First-principles data

Q: What does AMSET without the carriers' screening of phonons (r2SCAN's bands fitted to HSE06's, with spin-orbit coupling) give for CsYTe2 [R-3m, no. 166] (temperature: 900, bands: hse06, carriers: holes, doping: 19)?
A: The μp at 900 K from AMSET is 6 cm²/(V s), the hole drift mobility along the second-best axis at T = 900 K from AMSET is 8 cm²/(V s), the POP share of the total hole scattering rate at 900 K (pure crystal) is 96 %, the polar optical phonon scattering rate of holes in the pure crystal at 900 K is 465.8 per ps, the hole drift mobility μ computed using AMSET at a carrier density of 10¹⁹ cm⁻³ and 900 K is 5 cm²/(V s) and the p-type conductivity at p = 10¹⁹ cm⁻³ and 900 K (AMSET) is 9 S/cm.

Q: What does AMSET without the carriers' screening of phonons (r2SCAN's bands fitted to HSE06's, with spin-orbit coupling) give for Zn2AsI [I-42d, no. 122]?
A: The μp at 900 K from AMSET is 4 cm²/(V s), the peak thermoelectric power factor (PF) for holes calculated with AMSET at 900 K is 8.3 μW/(cm K²), the p-type Seebeck coefficient S (10¹⁹ cm⁻³, 900 K, AMSET) is 484 uV/K, the figure of merit zT at 900 K and optimal hole doping, using an assumed value of κl is 0.54, the hole drift mobility along the second-best axis at T = 900 K from AMSET is 4 cm²/(V s) and the polar optical phonon scattering rate of holes in the pure crystal at 900 K is 416.7 per ps.